Simulation summary

| formula | symmetry | theory | remark | alloy formation enthalpy from the I-42d parent compounds AgBSe2 and AgBTe2 [meV atom⁻¹] |
|---|---|---|---|---|
| monoclinic Ag2B2Se3Te | C2, No. 5 | HSE06 | doubtful: the cell and its end members may not have kept one structure | 7.814 |